According to r²SCAN shifted to the HSE06 gap, CsF₅Ge in Imma, orthorhombic has a photon energy at which the direct absorption coefficient reaches 1 μm⁻¹ of 8.66 eV, a theoretical absorption onset energy minus bandgap of 0.76 eV, a photon energy at which the direct absorption coefficient reaches 10 μm⁻¹ of 9.06 eV, an absorption coefficient at 589 nm from direct transitions of 0.00 per μm and a theoretical maximum power conversion efficiency of a 0.5 μm thick solar cell from direct absorption of 0.0 %. According to r²SCAN+rVV10 shifted to the HSE06 gap, Ba₂ClF₂I in P4mm, tetragonal has a photon energy at which the direct absorption coefficient reaches 1 μm⁻¹ of 5.69 eV, a theoretical absorption onset energy minus bandgap of 0.08 eV, a photon energy at which the direct absorption coefficient reaches 10 μm⁻¹ of 6.57 eV, an absorption coefficient at 589 nm from direct transitions of 0.00 per μm and a theoretical maximum power conversion efficiency of a 0.5 μm thick solar cell from direct absorption of 0.0 %. According to r²SCAN+rVV10 shifted to the HSE06 gap, C22H12F8N6NiO2 in P-1 has a photon energy at which the direct absorption coefficient reaches 1 μm⁻¹ of 2.88 eV, a theoretical absorption onset energy minus bandgap of 0.01 eV, a photon energy at which the direct absorption coefficient reaches 10 μm⁻¹ of 2.90 eV, an absorption coefficient at 589 nm from direct transitions of 0.00 per μm and a theoretical maximum power conversion efficiency of a 0.5 μm thick solar cell from direct absorption of 5.3 %. At the r²SCAN shifted to the HSE06 gap level, BiNpO₆Sr in P3̄1c, trigonal shows a photon energy at which the direct absorption coefficient reaches 1 μm⁻¹ of 3.01 eV, a theoretical absorption onset energy minus bandgap of 0.13 eV, a photon energy at which the direct absorption coefficient reaches 10 μm⁻¹ of 3.77 eV, an absorption coefficient at 589 nm from direct transitions of 0.00 per μm and a theoretical maximum power conversion efficiency of a 0.5 μm thick solar cell from direct absorption of 2.9 %. According to r²SCAN+rVV10 shifted to the HSE06 gap, C₆H₂Cl₄ in P2₁/c, monoclinic has a photon energy at which the direct absorption coefficient reaches 1 μm⁻¹ of 4.70 eV, a theoretical absorption onset energy minus bandgap of 0.22 eV, a photon energy at which the direct absorption coefficient reaches 10 μm⁻¹ of 4.73 eV, an absorption coefficient at 589 nm from direct transitions of 0.00 per μm and a theoretical maximum power conversion efficiency of a 0.5 μm thick solar cell from direct absorption of 0.0 %. According to r²SCAN+rVV10 shifted to the HSE06 gap, Cl₆PuSb in R3̄, rhombohedral has a photon energy at which the direct absorption coefficient reaches 1 μm⁻¹ of 3.47 eV, a theoretical absorption onset energy minus bandgap of 0.53 eV, a photon energy at which the direct absorption coefficient reaches 10 μm⁻¹ of 4.72 eV, an absorption coefficient at 589 nm from direct transitions of 0.00 per μm and a theoretical maximum power conversion efficiency of a 0.5 μm thick solar cell from direct absorption of 1.2 %. At the r²SCAN+rVV10 shifted to the HSE06 gap level, C₁₂H₂₆N₂O₁₀ in P1̄, triclinic shows a photon energy at which the direct absorption coefficient reaches 1 μm⁻¹ of 6.77 eV, a theoretical absorption onset energy minus bandgap of 0.27 eV, a photon energy at which the direct absorption coefficient reaches 10 μm⁻¹ of 7.49 eV, an absorption coefficient at 589 nm from direct transitions of 0.00 per μm and a theoretical maximum power conversion efficiency of a 0.5 μm thick solar cell from direct absorption of 0.0 %. According to r²SCAN shifted to the HSE06 gap, RaCN2 in R-3m has a photon energy at which the direct absorption coefficient reaches 1 μm⁻¹ of 4.71 eV, a theoretical absorption onset energy minus bandgap of 1.12 eV, a photon energy at which the direct absorption coefficient reaches 10 μm⁻¹ of 5.42 eV, an absorption coefficient at 589 nm from direct transitions of 0.00 per μm and a theoretical maximum power conversion efficiency of a 0.5 μm thick solar cell from direct absorption of 0.0 %. At the r²SCAN shifted to the HSE06 gap level, Ba₂O₁₆Zr₇ in R3̄, rhombohedral shows a photon energy at which the direct absorption coefficient reaches 1 μm⁻¹ of 5.67 eV, a theoretical absorption onset energy minus bandgap of 0.24 eV, a photon energy at which the direct absorption coefficient reaches 10 μm⁻¹ of 5.94 eV, an absorption coefficient at 589 nm from direct transitions of 0.00 per μm and a theoretical maximum power conversion efficiency of a 0.5 μm thick solar cell from direct absorption of 0.0 %. At the r²SCAN+rVV10 shifted to the HSE06 gap level, C₂H₈Mn₂N₂Se₂ in Pbca, orthorhombic shows a photon energy at which the direct absorption coefficient reaches 1 μm⁻¹ of 4.01 eV, a theoretical absorption onset energy minus bandgap of 0.20 eV, a photon energy at which the direct absorption coefficient reaches 10 μm⁻¹ of 4.35 eV, an absorption coefficient at 589 nm from direct transitions of 0.00 per μm and a theoretical maximum power conversion efficiency of a 0.5 μm thick solar cell from direct absorption of 0.0 %. At the r²SCAN+rVV10 shifted to the HSE06 gap level, BeBr₄Cs₂ in Pnma, orthorhombic shows a photon energy at which the direct absorption coefficient reaches 1 μm⁻¹ of 6.16 eV, a theoretical absorption onset energy minus bandgap of 0.22 eV, a photon energy at which the direct absorption coefficient reaches 10 μm⁻¹ of 6.84 eV, an absorption coefficient at 589 nm from direct transitions of 0.00 per μm and a theoretical maximum power conversion efficiency of a 0.5 μm thick solar cell from direct absorption of 0.0 %. At the r²SCAN+U shifted to the HSE06 gap level, O₈P₂Rb₂U in P3̄, trigonal shows a photon energy at which the direct absorption coefficient reaches 1 μm⁻¹ of 5.63 eV, a theoretical absorption onset energy minus bandgap of 2.17 eV, a photon energy at which the direct absorption coefficient reaches 10 μm⁻¹ of 6.17 eV, an absorption coefficient at 589 nm from direct transitions of 0.00 per μm and a theoretical maximum power conversion efficiency of a 0.5 μm thick solar cell from direct absorption of 0.2 %. At the r²SCAN+U shifted to the HSE06 gap level, BiFeO3 in R3m shows a photon energy at which the direct absorption coefficient reaches 1 μm⁻¹ of 3.89 eV, a theoretical absorption onset energy minus bandgap of 0.27 eV, a photon energy at which the direct absorption coefficient reaches 10 μm⁻¹ of 4.13 eV, an absorption coefficient at 589 nm from direct transitions of 0.00 per μm and a theoretical maximum power conversion efficiency of a 0.5 μm thick solar cell from direct absorption of 0.2 %. At the r²SCAN+rVV10 shifted to the HSE06 gap level, COS (carbon oxysulfide) in R3m, rhombohedral shows a photon energy at which the direct absorption coefficient reaches 1 μm⁻¹ of 6.07 eV, a theoretical absorption onset energy minus bandgap of 0.18 eV, a photon energy at which the direct absorption coefficient reaches 10 μm⁻¹ of 6.07 eV, an absorption coefficient at 589 nm from direct transitions of 0.00 per μm and a theoretical maximum power conversion efficiency of a 0.5 μm thick solar cell from direct absorption of 0.0 %. According to r²SCAN shifted to the HSE06 gap + spin-orbit coupling, AcLiOTe in P4/nmm, tetragonal has a photon energy at which the direct absorption coefficient reaches 1 μm⁻¹ of 3.59 eV, a theoretical absorption onset energy minus bandgap of 0.78 eV, a photon energy at which the direct absorption coefficient reaches 10 μm⁻¹ of 4.05 eV, an absorption coefficient at 589 nm from direct transitions of 0.00 per μm and a theoretical maximum power conversion efficiency of a 0.5 μm thick solar cell from direct absorption of 0.9 %. According to r²SCAN shifted to the HSE06 gap, HfAs8O18 in C2/c has a photon energy at which the direct absorption coefficient reaches 1 μm⁻¹ of 5.38 eV, a theoretical absorption onset energy minus bandgap of 0.23 eV, a photon energy at which the direct absorption coefficient reaches 10 μm⁻¹ of 5.69 eV, an absorption coefficient at 589 nm from direct transitions of 0.00 per μm and a theoretical maximum power conversion efficiency of a 0.5 μm thick solar cell from direct absorption of 0.0 %. At the r²SCAN+rVV10 shifted to the HSE06 gap level, BiF₂O₄Rb₅ in Amm2, orthorhombic shows a photon energy at which the direct absorption coefficient reaches 1 μm⁻¹ of 3.79 eV, a theoretical absorption onset energy minus bandgap of 0.07 eV, a photon energy at which the direct absorption coefficient reaches 10 μm⁻¹ of 4.07 eV, an absorption coefficient at 589 nm from direct transitions of 0.00 per μm and a theoretical maximum power conversion efficiency of a 0.5 μm thick solar cell from direct absorption of 0.3 %. According to r²SCAN shifted to the HSE06 gap, CuO₇PbTe₂ in Pbcm, orthorhombic has a photon energy at which the direct absorption coefficient reaches 1 μm⁻¹ of 3.55 eV, a theoretical absorption onset energy minus bandgap of 0.06 eV, a photon energy at which the direct absorption coefficient reaches 10 μm⁻¹ of 3.63 eV, an absorption coefficient at 589 nm from direct transitions of 0.00 per μm and a theoretical maximum power conversion efficiency of a 0.5 μm thick solar cell from direct absorption of 1.0 %. According to r²SCAN shifted to the HSE06 gap, F₆HfPd in R3̄, rhombohedral has a photon energy at which the direct absorption coefficient reaches 1 μm⁻¹ of 4.46 eV, a theoretical absorption onset energy minus bandgap of 0.03 eV, a photon energy at which the direct absorption coefficient reaches 10 μm⁻¹ of 4.52 eV, an absorption coefficient at 589 nm from direct transitions of 0.00 per μm and a theoretical maximum power conversion efficiency of a 0.5 μm thick solar cell from direct absorption of 0.0 %. According to r²SCAN+rVV10 shifted to the HSE06 gap, C₃H₃N₃O₂ in P2₁/c, monoclinic has a photon energy at which the direct absorption coefficient reaches 1 μm⁻¹ of 3.39 eV, a theoretical absorption onset energy minus bandgap of 0.01 eV, a photon energy at which the direct absorption coefficient reaches 10 μm⁻¹ of 3.54 eV, an absorption coefficient at 589 nm from direct transitions of 0.00 per μm and a theoretical maximum power conversion efficiency of a 0.5 μm thick solar cell from direct absorption of 1.7 %. According to r²SCAN+rVV10 shifted to the HSE06 gap, TeF₄ (tellurium tetrafluoride) in P2₁2₁2₁, orthorhombic has a photon energy at which the direct absorption coefficient reaches 1 μm⁻¹ of 5.88 eV, a theoretical absorption onset energy minus bandgap of 0.01 eV, a photon energy at which the direct absorption coefficient reaches 10 μm⁻¹ of 6.08 eV, an absorption coefficient at 589 nm from direct transitions of 0.00 per μm and a theoretical maximum power conversion efficiency of a 0.5 μm thick solar cell from direct absorption of 0.0 %. At the r²SCAN shifted to the HSE06 gap + spin-orbit coupling level, α-bismuth octaborate shows a photon energy at which the direct absorption coefficient reaches 1 μm⁻¹ of 5.39 eV, a theoretical absorption onset energy minus bandgap of 0.18 eV, a photon energy at which the direct absorption coefficient reaches 10 μm⁻¹ of 5.50 eV, an absorption coefficient at 589 nm from direct transitions of 0.00 per μm and a theoretical maximum power conversion efficiency of a 0.5 μm thick solar cell from direct absorption of 0.0 %. According to r²SCAN+rVV10 shifted to the HSE06 gap, Br₆CsPa in R3̄m, rhombohedral has a photon energy at which the direct absorption coefficient reaches 1 μm⁻¹ of 3.60 eV, a theoretical absorption onset energy minus bandgap of 0.25 eV, a photon energy at which the direct absorption coefficient reaches 10 μm⁻¹ of 3.65 eV, an absorption coefficient at 589 nm from direct transitions of 0.00 per μm and a theoretical maximum power conversion efficiency of a 0.5 μm thick solar cell from direct absorption of 0.9 %. According to r²SCAN+U shifted to the HSE06 gap, C-type CrP3O9 in Cc has a photon energy at which the direct absorption coefficient reaches 1 μm⁻¹ of 5.34 eV, a theoretical absorption onset energy minus bandgap of 0.13 eV, a photon energy at which the direct absorption coefficient reaches 10 μm⁻¹ of 6.57 eV, an absorption coefficient at 589 nm from direct transitions of 0.00 per μm and a theoretical maximum power conversion efficiency of a 0.5 μm thick solar cell from direct absorption of 0.0 %. According to r²SCAN+U shifted to the HSE06 gap, FeHLiO₇P₂ in P1̄, triclinic has a photon energy at which the direct absorption coefficient reaches 1 μm⁻¹ of 5.12 eV, a theoretical absorption onset energy minus bandgap of 0.81 eV, a photon energy at which the direct absorption coefficient reaches 10 μm⁻¹ of 7.13 eV, an absorption coefficient at 589 nm from direct transitions of 0.00 per μm and a theoretical maximum power conversion efficiency of a 0.5 μm thick solar cell from direct absorption of 0.0 %. At the r²SCAN+rVV10 shifted to the HSE06 gap level, Br₆CeLa in Amm2, orthorhombic shows a photon energy at which the direct absorption coefficient reaches 1 μm⁻¹ of 4.77 eV, a theoretical absorption onset energy minus bandgap of 0.96 eV, a photon energy at which the direct absorption coefficient reaches 10 μm⁻¹ of 6.41 eV, an absorption coefficient at 589 nm from direct transitions of 0.00 per μm and a theoretical maximum power conversion efficiency of a 0.5 μm thick solar cell from direct absorption of 0.0 %. According to r²SCAN+rVV10 shifted to the HSE06 gap, C₆H₆O₆U in Pnnm, orthorhombic has a photon energy at which the direct absorption coefficient reaches 1 μm⁻¹ of 4.01 eV, a theoretical absorption onset energy minus bandgap of 0.00 eV, a photon energy at which the direct absorption coefficient reaches 10 μm⁻¹ of 4.66 eV, an absorption coefficient at 589 nm from direct transitions of 0.00 per μm and a theoretical maximum power conversion efficiency of a 0.5 μm thick solar cell from direct absorption of 0.0 %. According to r²SCAN+U shifted to the HSE06 gap, SrMgV(PO4)2 in P-1 has a photon energy at which the direct absorption coefficient reaches 1 μm⁻¹ of 5.37 eV, a theoretical absorption onset energy minus bandgap of 1.61 eV, a photon energy at which the direct absorption coefficient reaches 10 μm⁻¹ of 5.62 eV, an absorption coefficient at 589 nm from direct transitions of 0.00 per μm and a theoretical maximum power conversion efficiency of a 0.5 μm thick solar cell from direct absorption of 0.0 %. At the r²SCAN shifted to the HSE06 gap level, LaNbO₆Sr₂ in P2₁/c, monoclinic shows a photon energy at which the direct absorption coefficient reaches 1 μm⁻¹ of 5.09 eV, a theoretical absorption onset energy minus bandgap of 0.35 eV, a photon energy at which the direct absorption coefficient reaches 10 μm⁻¹ of 5.35 eV, an absorption coefficient at 589 nm from direct transitions of 0.00 per μm and a theoretical maximum power conversion efficiency of a 0.5 μm thick solar cell from direct absorption of 0.0 %. According to r²SCAN shifted to the HSE06 gap, RbAgAc2F8 in Pmmm has a photon energy at which the direct absorption coefficient reaches 1 μm⁻¹ of 7.70 eV, a theoretical absorption onset energy minus bandgap of 2.29 eV, a photon energy at which the direct absorption coefficient reaches 10 μm⁻¹ of 8.02 eV, an absorption coefficient at 589 nm from direct transitions of 0.00 per μm and a theoretical maximum power conversion efficiency of a 0.5 μm thick solar cell from direct absorption of 0.0 %. At the r²SCAN+rVV10 shifted to the HSE06 gap level, Rb3DyCl6 in P21/c (remark: 4f levels left out) shows a photon energy at which the direct absorption coefficient reaches 1 μm⁻¹ of 6.88 eV, a theoretical absorption onset energy minus bandgap of 0.12 eV, a photon energy at which the direct absorption coefficient reaches 10 μm⁻¹ of 7.01 eV, an absorption coefficient at 589 nm from direct transitions of 0.00 per μm and a theoretical maximum power conversion efficiency of a 0.5 μm thick solar cell from direct absorption of 0.0 %. According to r²SCAN+rVV10 shifted to the HSE06 gap, C₁₆H₂₀MnN₆O₈ in P1̄, triclinic has a photon energy at which the direct absorption coefficient reaches 1 μm⁻¹ of 3.78 eV, a theoretical absorption onset energy minus bandgap of 0.97 eV, a photon energy at which the direct absorption coefficient reaches 10 μm⁻¹ of 4.14 eV, an absorption coefficient at 589 nm from direct transitions of 0.00 per μm and a theoretical maximum power conversion efficiency of a 0.5 μm thick solar cell from direct absorption of 0.9 %.